DFT results

With r²SCAN+U+rVV10, we obtain for triclinic Br₃ClW (P-1, #2) a W 5d orbital occupancy per atom of 4.3, a normalized first moment of the occupied W 5d projected density of states about the VBM of -3.72 eV, a Br 4p orbital occupancy per atom of 5.3, a normalized first moment of the occupied Br 4p projected density of states about the VBM of -2.48 eV, a Cl 3p orbital occupancy per atom of 5.3 and a normalized first moment of the occupied Cl 3p projected density of states about the VBM of -4.09 eV.
With DFT-r2SCAN, we obtain for LiAg2PuO4 (P2/m) a minimum Pu–O interatomic distance of 1.97 angstrom, a minimum Li–O interatomic distance of 2.03 angstrom and a minimum Ag–O interatomic distance of 2.06 angstrom.
With DFT-r2SCAN, we obtain for hexagonal AlMgSc (P6₃/mmc, #194) an atomic volume of 20.1 Å^3/atom.
With MS1, we obtain for trigonal Mg₂Pd (P-3m1, #164) a calculated electronic band gap of 0.00 eV.
Calculations on triclinic Ba₂MgMo₄O₂₂Se₄ (P1, #1) with DFT-HSE06 yield a largest sphere-integrated Mo moment magnitude of 0.42 μ_B and a largest sphere-integrated O moment magnitude of 0.12 μ_B.
Calculations on monoclinic C₆N₄O (P2₁/c, #14) with DFT-HSE06 yield a calculated electronic band gap of 5.80 eV.
Calculations on Baᵢ in monoclinic BaTi₅O₁₁ (barium pentatitanate) (P2₁/c, #14) with r²SCAN with HSE06 band edges yield a (1+/2+) level relative to the valence band maximum of 3.77 eV and a (1+/2+) level's depth below the conduction band minimum of 0.52 eV.
Calculations on rhombohedral Cd₂Ni₆Sn₂Tl (R-3m, #166) with DFT-r2SCAN yield a density of 9.46 g cm⁻³, a decomposition energy (negative if stable) of 50 meV per atom, a cohesive energy (E_coh) of 3.57 eV/atom and a DOS at the Fermi level of 0.52 per eV per atom.
With r²SCAN+rVV10, we obtain for tetragonal As₂BiCa₂ (P4/mbm, #127) a mean atoms-in-molecules (AIM) charge on Ca of 1.41 e, a mean atoms-in-molecules (AIM) charge on Bi of 0.09 e and a mean atoms-in-molecules (AIM) charge on As of -1.45 e.
Calculations on monoclinic Cs₂O₆PuRb₂ (C2/m, #12) with DFT-HSE06 yield a calculated smallest valence-to-conduction band separation at the same k-point of 2.59 eV, a calculated electronic band gap Eg with SOC included of 2.17 eV and a calculated direct band gap with SOC of 2.18 eV.
With r²SCAN+rVV10 with HSE06 band edges, we obtain for Ni_Sc in orthorhombic ScOCl (scandium oxide chloride) (Pmmn, #59) (remark: further charges may be stable) a zero-phonon line for electron capture in charge state 0 of 4.27 eV, a relaxation energy E_rel (electron capture, initial charge 0) of 0.95 eV, an average vibrational quantum for electron capture by a centre of charge 0 of 53 meV, a lower bound on the Huang–Rhys factor S for electron capture in charge state 0 of 17.7, a classical NMP barrier (e⁻ capture, initial charge state 0) of 2.92 eV and a luminescence band maximum for radiative capture of an electron by the defect with charge 0 of 3.32 eV.
Calculations on hexagonal Ca₆IrTe₂ (P-62m, #189) with r²SCAN+rVV10 yield a Re(ε) at 633 nm of 1.3 and an imaginary relative permittivity (2nk) at 633 nm of 9.0.
Calculations on Y2RhSe (Cmcm) with DFT-r2SCAN yield an average Bader volume per Y atom of 15.8 Å3, an average Bader volume per Rh atom of 28.9 Å3 and an average Bader volume per Se atom of 31.3 Å3.
Calculations on full-Heusler Ru₂SiTi with DFT-r2SCAN yield a Ru phonon band center of 205 1/cm, a Ti phonon band center of 278 1/cm and a Si phonon band center of 299 1/cm.
Calculations on tetragonal CaCu₂F₆ (I4/mmm, #139) with DFT-r2SCAN yield an E_hull of 82 meV per atom, a cohesive energy (E_coh) of 4.25 eV/atom and a density of 4.24 g cm⁻³.
With r²SCAN+rVV10, we obtain for monoclinic Bi₉I₂ (P2₁/m, #11) a ΔHf of -0.11 eV/atom.